Simulation summary

Calculations on CeCoSiGe2 (I4mm) with GGA-PBEsol yield a volume of the conventional unit cell of 168.2 Å³ and a number of formula units Z of 2.
With r2SCAN meta-GGA, we obtain for V2CrTi (P4/mmm, no. 123) a volume of the conventional unit cell of 53.97 Å³, a number of atoms in the cell of 4 and a volume per atom of 13.49 Å³.